Simulation summary

Q: What does PET-OMAD-S (machine-learned potential) give for Ca2SnSiAs4 (space group I-4)?
A: The lowest q = 0 optical phonon frequency ν_opt (minus sign if imaginary) is 42.66 cm^-1.